1. TiV4Al (Cmmm): DFT (r2SCAN) formation energy relative to the convex hull 62 meV/atom, E_coh per atom 4.62 eV per atom, electronic DOS g(EF) 0.75 per eV per atom, bare Sommerfeld coefficient 10.68 mJ/(mol K²), ρ 5.21 g/cm³
2. NaCaMnBr6 (P312, no. 149): r2SCAN+U+rVV10 formation energy relative to the convex hull 80 meV/atom, electronic DOS g(EF) 0.74 per eV per atom, bare Sommerfeld coefficient 15.75 mJ/(mol K²), ρ 3.74 g/cm³